Computed values

compound  symmetry  system  method  result
Al2BiP  I-42d  -  r2SCAN + spin-orbit coupling  r2SCAN band gap with spin-orbit coupling 0.93 eV
Ta2Rh2Au  P4/mbm  -  r²SCAN  R at λ = 450 nm 50 %; R at λ = 550 nm 50 %; R at λ = 633 nm 48 %; R at λ = 650 nm 49 %
Ba3ScIrO6  R-3c  -  r²SCAN  Ba 5p orbital occupancy per atom 5.8; centre of gravity of the occupied Ba 5p states with respect to the top of the valence band -12.23 eV; Sc 3d orbital occupancy per atom 1.2; centre of gravity of the occupied Sc 3d states with respect to the top of the valence band -3.58 eV; Ir 5d orbital occupancy per atom 7.1; centre of gravity of the occupied Ir 5d states with respect to the top of the valence band -2.43 eV
WGeAs  C2/m  (20-1) surface plane  LDA  surface energy σ 1.52 J m⁻²
Nd2Tl  P63/mmc  -  r²SCAN  electronic density of states at the Fermi level N(E_F) 0.82 per eV per atom
MgHgSe2  Cm  -  r2SCAN+rVV10  average volume per atom 24.9 Å^3/atom
ScCo2Si4  Pnma  -  r²SCAN  V_zz(Sc) 2.26 ×10²¹ V/m²; EFG asymmetry parameter η at the Sc site 0.20; unsigned quadrupole coupling constant (QCC) of Sc 12.0 MHz; max. NQR freq. (Sc) 2.56 MHz
Be2BCON3  P1  -  the Bethe-Salpeter equation (on r2SCAN's bands)  S_1 exciton binding energy (BSE) 1.027 eV; E(first bright exciton) − E(S_1) 0.000 meV; E(first non-dark singlet) − E(S_1) 0.000 meV; total oscillator strength density of the lowest-lying bright exciton 7.25 per nm³; oscillator strength of the first bright exciton along its strongest polarization direction 21.8 per nm³; energy of the lowest singlet exciton relative to the lowest triplet 569.7 meV